Calculated properties

compound  theory  remark  result
amorphous Ge50Si11Sn9S30  r2SCAN+rVV10  a learned potential made the glass; this method failed its lab check; its conductivities tend to be low  κ$_{AF}$ at 100 K 0.223 W/m·K; κ$_{AF}$ at 150 K 0.249 W/m·K; κ$_{AF}$ at 200 K 0.261 W/m·K; κ$_{AF}$ at 250 K 0.267 W/m·K; κ$_{AF}$ at 400 K 0.274 W/m·K; κ$_{AF}$ at 500 K 0.276 W/m·K
amorphous Ta$_{0.54}$Nb$_{0.46}$O$_{x}$  r2SCAN+rVV10  a learned potential made the glass; the cells have voids; this method failed its lab check; its conductivities tend to be low  κ$_{AF}$ at 100 K 0.336 W/m·K; κ$_{AF}$ at 150 K 0.452 W/m·K; κ$_{AF}$ at 200 K 0.535 W/m·K; κ$_{AF}$ at 250 K 0.595 W/m·K; κ$_{AF}$ at 400 K 0.699 W/m·K; κ$_{AF}$ at 500 K 0.734 W/m·K
amorphous C-Si-B (35 at.% Si and 30 at.% B, balance C, ρ = 2.308 g/cm³)  r2SCAN+rVV10  a learned potential made the glass; this method failed its lab check; its conductivities tend to be low  κ$_{AF}$ at 600 K 1.21 W/m·K
amorphous SiNH (atomic ratio Si:N:H = 42.1:50.2:7.7, ρ = 2.9 g/cm³)  r2SCAN+rVV10  a learned potential made the glass; this method failed its lab check; its conductivities tend to be low  κ$_{AF}$ at 600 K 1.66 W/m·K
amorphous Ta$_{0.63}$Ga$_{0.37}$O$_{2.13}$  r2SCAN+rVV10  a learned potential made the glass; this method failed its lab check; its conductivities tend to be low  κ$_{AF}$ at 600 K 0.754 W/m·K
amorphous Se$_{0.47}$As$_{0.23}$Ag$_{0.21}$Ge$_{0.09}$  r2SCAN+rVV10  a learned potential made the glass; this method failed its lab check; its conductivities tend to be low  κ$_{AF}$ at 100 K 0.171 W/m·K; κ$_{AF}$ at 150 K 0.181 W/m·K; κ$_{AF}$ at 200 K 0.185 W/m·K; κ$_{AF}$ at 250 K 0.187 W/m·K; κ$_{AF}$ at 400 K 0.190 W/m·K; κ$_{AF}$ at 500 K 0.190 W/m·K
amorphous Sn51Zn18In17Ga14 oxide  r2SCAN+rVV10  a learned potential made the glass; this method failed its lab check; its conductivities tend to be low  κ$_{AF}$ at 100 K 0.443 W/m·K; κ$_{AF}$ at 150 K 0.590 W/m·K; κ$_{AF}$ at 200 K 0.692 W/m·K; κ$_{AF}$ at 250 K 0.763 W/m·K; κ$_{AF}$ at 400 K 0.875 W/m·K; κ$_{AF}$ at 500 K 0.909 W/m·K
amorphous Se$_{0.47}$Te$_{0.26}$Ge$_{0.15}$Sb$_{0.12}$  r2SCAN+rVV10  a learned potential made the glass; this method failed its lab check; its conductivities tend to be low  κ$_{AF}$ at 100 K 0.124 W/m·K; κ$_{AF}$ at 150 K 0.129 W/m·K; κ$_{AF}$ at 200 K 0.132 W/m·K; κ$_{AF}$ at 250 K 0.133 W/m·K; κ$_{AF}$ at 400 K 0.134 W/m·K; κ$_{AF}$ at 500 K 0.134 W/m·K
amorphous As$_{0.3}$S$_{0.26}$Ge$_{0.24}$Se$_{0.2}$  r2SCAN+rVV10  a learned potential made the glass; this method failed its lab check; its conductivities tend to be low  κ$_{AF}$ at 100 K 0.141 W/m·K; κ$_{AF}$ at 150 K 0.153 W/m·K; κ$_{AF}$ at 200 K 0.158 W/m·K; κ$_{AF}$ at 250 K 0.161 W/m·K; κ$_{AF}$ at 400 K 0.164 W/m·K; κ$_{AF}$ at 500 K 0.165 W/m·K
amorphous Si$_{0.75}$Na$_{0.25}$O$_{1.63}$  r2SCAN+rVV10  a learned potential made the glass; this method failed its lab check; its conductivities tend to be low  κ$_{AF}$ at 100 K 0.457 W/m·K; κ$_{AF}$ at 150 K 0.624 W/m·K; κ$_{AF}$ at 200 K 0.737 W/m·K; κ$_{AF}$ at 250 K 0.819 W/m·K; κ$_{AF}$ at 400 K 0.966 W/m·K; κ$_{AF}$ at 500 K 1.02 W/m·K
amorphous silicon aluminum oxynitride (Si$_{0.66}$Al$_{0.34}$O$_{1.544}$N$_{0.191}$)  r2SCAN+rVV10  a learned potential made the glass; this method failed its lab check; its conductivities tend to be low  κ$_{AF}$ at 600 K 1.21 W/m·K
amorphous Si78Zr22 oxynitride with 35% N  r2SCAN+rVV10  a learned potential made the glass; this method failed its lab check; its conductivities tend to be low  κ$_{AF}$ at 600 K 1.06 W/m·K
amorphous Si$_{0.75}$Y$_{0.25}$O$_{1.88}$  r2SCAN+rVV10  a learned potential made the glass; this method failed its lab check; its conductivities tend to be low  κ$_{AF}$ at 600 K 0.928 W/m·K
amorphous In83Si17 oxide  r2SCAN+rVV10  a learned potential made the glass; this method failed its lab check; its conductivities tend to be low  κ$_{AF}$ at 100 K 0.414 W/m·K; κ$_{AF}$ at 150 K 0.535 W/m·K; κ$_{AF}$ at 200 K 0.615 W/m·K; κ$_{AF}$ at 250 K 0.670 W/m·K; κ$_{AF}$ at 400 K 0.752 W/m·K; κ$_{AF}$ at 500 K 0.777 W/m·K
amorphous Sb37Ge27Te36  r2SCAN+rVV10  a learned potential made the glass; this method failed its lab check; its conductivities tend to be low  κ$_{AF}$ at 100 K 0.148 W/m·K; κ$_{AF}$ at 150 K 0.154 W/m·K; κ$_{AF}$ at 200 K 0.157 W/m·K; κ$_{AF}$ at 250 K 0.158 W/m·K; κ$_{AF}$ at 400 K 0.159 W/m·K; κ$_{AF}$ at 500 K 0.159 W/m·K
amorphous Si70Zn30 oxide  r2SCAN+rVV10  a learned potential made the glass; this method failed its lab check; its conductivities tend to be low  κ$_{AF}$ at 600 K 0.850 W/m·K
amorphous Sb$_{0.53}$Te$_{0.28}$S$_{0.19}$  r2SCAN+rVV10  a learned potential made the glass; this method failed its lab check; its conductivities tend to be low  κ$_{AF}$ at 100 K 0.146 W/m·K; κ$_{AF}$ at 150 K 0.153 W/m·K; κ$_{AF}$ at 200 K 0.156 W/m·K; κ$_{AF}$ at 250 K 0.157 W/m·K; κ$_{AF}$ at 400 K 0.159 W/m·K; κ$_{AF}$ at 500 K 0.159 W/m·K
In26.5W6Zn4.9O62.6 glass  r2SCAN+rVV10  a learned potential made the glass; this method failed its lab check; its conductivities tend to be low  κ$_{AF}$ at 600 K 0.806 W/m·K
amorphous ZnSnInO$_{x}$ (Zn:Sn:In = 75:20:5)  r2SCAN+rVV10  a learned potential made the glass; this method failed its lab check; its conductivities tend to be low  κ$_{AF}$ at 600 K 0.864 W/m·K
amorphous hafnium silicon zirconium oxynitride (Hf$_{0.77}$Si$_{0.15}$Zr$_{0.08}$O$_{0.959}$N$_{0.694}$)  r2SCAN+rVV10  a learned potential made the glass; this method failed its lab check; its conductivities tend to be low  κ$_{AF}$ at 600 K 0.895 W/m·K
amorphous Zn$_{0.74}$Ge$_{0.26}$O$_{1.26}$  r2SCAN+rVV10  a learned potential made the glass; this method failed its lab check; its conductivities tend to be low  κ$_{AF}$ at 100 K 0.446 W/m·K; κ$_{AF}$ at 150 K 0.562 W/m·K; κ$_{AF}$ at 200 K 0.634 W/m·K; κ$_{AF}$ at 250 K 0.682 W/m·K; κ$_{AF}$ at 400 K 0.755 W/m·K; κ$_{AF}$ at 500 K 0.776 W/m·K
amorphous Se$_{0.85}$Sn$_{0.15}$  r2SCAN+rVV10  a learned potential made the glass; this method failed its lab check; its conductivities tend to be low  κ$_{AF}$ at 100 K 0.119 W/m·K; κ$_{AF}$ at 150 K 0.124 W/m·K; κ$_{AF}$ at 200 K 0.126 W/m·K; κ$_{AF}$ at 250 K 0.127 W/m·K; κ$_{AF}$ at 400 K 0.129 W/m·K; κ$_{AF}$ at 500 K 0.129 W/m·K
amorphous Zr35Al27Ti21Si17 oxide  r2SCAN+rVV10  a learned potential made the glass; this method failed its lab check; its conductivities tend to be low  κ$_{AF}$ at 100 K 0.459 W/m·K; κ$_{AF}$ at 150 K 0.668 W/m·K; κ$_{AF}$ at 200 K 0.820 W/m·K; κ$_{AF}$ at 250 K 0.930 W/m·K; κ$_{AF}$ at 400 K 1.12 W/m·K; κ$_{AF}$ at 500 K 1.18 W/m·K
amorphous Ti63Hf37 oxide  r2SCAN+rVV10  a learned potential made the glass; this method failed its lab check; its conductivities tend to be low  κ$_{AF}$ at 100 K 0.422 W/m·K; κ$_{AF}$ at 150 K 0.619 W/m·K; κ$_{AF}$ at 200 K 0.771 W/m·K; κ$_{AF}$ at 250 K 0.883 W/m·K; κ$_{AF}$ at 400 K 1.07 W/m·K; κ$_{AF}$ at 500 K 1.13 W/m·K